First-principles data

SrHfSi3O9 (space group P-6c2), Nb on Hf's site
functional: r2SCAN with HSE06 band edges
number of unpaired spins in charge state +1: 0.00
number of unpaired spins in charge state 0: 1
number of unpaired spins in charge state -1: 2

InP/MgSe0.375S0.625 interface, strained to InP (110)
functional: HSE06 + spin-orbit coupling
remark: this method failed a lab check: barrier for electrons
conduction band step from InP to MgSe0.375S0.625: 0.750 eV

cubic MgVO2 (space group Fd-3m, No. 227)
functional: r2SCAN+U
Mg-site Vzz: -0.31 ×10²¹ V/m²
electric field gradient asymmetry η at the magnesium nucleus: 0.41
modulus of the magnesium nuclear quadrupole coupling e²Qq/h: 1.51 MHz
highest-frequency Mg NQR line: 0.440 MHz
V-site Vzz: 0.25 ×10²¹ V/m²
electric field gradient asymmetry η at the vanadium nucleus: 0.15

CdC10N2H8I2 (space group Cmmm)
functional: r2SCAN+rVV10
formation energy relative to the convex hull: 194 meV/atom
atomization energy per atom: 4.85 eV/atom
mass density: 2.73 g/cm3
formation energy with SOC: -0.085 eV/atom

monoclinic C9H11N3O4 (space group P21, No. 4)
functional: r2SCAN+rVV10
formation energy relative to the convex hull: 163 meV/atom
atomization energy per atom: 4.88 eV/atom
mass density: 1.59 g/cm3

TiNH (space group F-43m)
functional: HSE
theoretical band gap: 1.29 eV

wurtzite ZnO (space group P63mc)
functional: r²SCAN
phononic thermal conductivity κph parallel to the crystallographic a axis at 300 K from the BTE at the r2SCAN level: 46.57 W/m·K
lattice thermal conductivity along the b axis at 300 K (BTE, r2SCAN): 46.57 W/m·K
r2SCAN BTE lattice thermal conductivity along c at 300 K: 53.28 W/m·K
phonon mean-free-path at a normalised accumulated thermal conductivity of 0.5 at 300 K (Peierls–Boltzmann equation, r²SCAN): 120.3 nm
lattice contribution to the thermal conductivity at 300 K (directional average, single isotope per element, r2SCAN + BTE): 54.10 W/m·K
4-phonon to total scattering rate ratio for heat-carrying modes (phonon BTE, r2SCAN, 300 K): 14.2 %
experiment: thermal conductivity = 60 W/(m K) (wurtzite, in the basal plane), thermal conductivity = 54 W/(m K) (single crystal, along c, 300 K)

cubic Nb6PtAl (space group Pm-3, No. 200), point defect Zn_Al, 1 in 4
functional: r2SCAN+SOC
D(E) averaged from about 0.4 eV below to about 0.4 eV above EF: 1.088 states/eV per atom

Mg2GaVN4 (space group Pmn21)
functional: r²SCAN
volume per atom: 11.8 A^3/atom

monoclinic Hf3Ga2Al4 (space group C2/m, No. 12)
functional: r²SCAN
L* value: 78
CIELAB a*: -1
b* coordinate in CIELAB colour space: 1
C*ab: 1

rhombohedral Sc4Cu2AuGa (space group R-3m, No. 166)
functional: r²SCAN
theoretical Eg^SOC: 0.00 eV

rhombohedral Ca2Pd3O8 (space group R-3m, No. 166), at 300 K
functional: r²SCAN
upper cut-off frequency enclosing 50% of the integrated spectral thermal conductivity κ(ω): 81 cm⁻¹
upper cut-off frequency enclosing 90% of the integrated spectral thermal conductivity κ(ω): 194 cm⁻¹

orthorhombic PtGeSe (space group Pca21, No. 29), negative charge carriers (e⁻)
functional: HSE06 + spin-orbit coupling
thermopower S with 1e+18 carriers/cm³ at 300 K: -355 μV/K
thermopower S with 1e+19 carriers/cm³ at 300 K: -181 μV/K
thermopower S with 1e+20 carriers/cm³ at 300 K: -70 μV/K
thermopower S with 1e+21 carriers/cm³ at 300 K: -31 μV/K

FeCoIr2 (space group I-4m2)
functional: r²SCAN
average partial charge on iron by Bader partitioning: 0.70 e
average partial charge on cobalt by Bader partitioning: 0.35 e
average partial charge on iridium by Bader partitioning: -0.53 e

Sr2HoNbO6 (space group I4/m)
functional: G0W0 with the Bethe-Salpeter equation (from r2SCAN)
remark: 4f levels left out
theoretical optical band gap (G0W0-BSE): 4.48 eV
lowest G₀W₀-BSE excitation energy at Q = 0: 4.48 eV
theoretical electron–hole binding energy counted in the optical gap E_opt: 0.89 eV

cubic Sr3Au2Al2O5 (space group I213, No. 199)
functional: r²SCAN
total magnetic moment per atom: 0.00 μ_B/atom

monoclinic Ga3AsS3 (space group Cm, No. 8)
functional: r²SCAN
elastic constant C11: 94.3 GPa
elastic constant C12: 10.8 GPa
elastic constant C13: 19.7 GPa
elastic constant C22: 116 GPa
elastic constant C23: 27.1 GPa
elastic constant C33: 88.0 GPa

As2Te3O11 (space group P-1)
functional: r2SCAN+rVV10 and r2SCAN
conduction-band Fröhlich electron–phonon coupling constant: 3.23
electron polaron stabilization energy: 196 meV
electron polaron effective mass: 2.6 m₀
hole Fröhlich coupling constant: 4.20
binding energy of the hole polaron: 258 meV
hole polaron effective mass: 6.3 m₀

tetragonal ordered Mg0.2Cd0.8O (space group I4/mmm, No. 139)
functional: r²SCAN
in-plane (ab) electron effective mass: 0.19 m₀
electron mass parallel to the c-axis: 0.20 m₀

tetragonal Ti4RhAu (space group P4/mmm, No. 123)
functional: MACE-MPA-0 (machine-learned potential)
ΔHf: -0.50 eV/atom

Cu (space group Fm-3m)
functional: AM05
C33: 208 GPa
C44: 95.9 GPa
C66: 95.9 GPa
experiment: C44 = 75.5 GPa, C66 = 75.2 GPa (single crystal)

cubic Ti4Be2O (space group Fd-3m, No. 227)
functional: r²SCAN
incompressibility: 153 GPa

triclinic Rb2CuCr4O14·2H2O (space group P-1, No. 2)
functional: r2SCAN shifted to the HSE06 gap
lowest photon energy with direct absorption coefficient α_dir ≥ 1 μm⁻¹: 3.91 eV
theoretical E_onset − Eg: 0.19 eV
lowest photon energy with direct absorption coefficient α_dir ≥ 10 μm⁻¹: 4.79 eV
direct absorption coefficient at 589 nm: 0.00 per μm
ideal solar cell efficiency for a 0.5 μm thick absorber with direct absorption only: 0.1 %

triclinic Fe2Ni7Zn2 (space group P-1, No. 2)
functional: r²SCAN
local magnetic moment on Fe: 2.94 μB
local magnetic moment on Zn: -0.04 μB